r2SCAN predicts that InLuSc2Se8Tl4 in C2/m has an energy of mixing from LuScTl2Se4 and InScTl2Se4 in the P2/m structure of 5.662 meV/atom.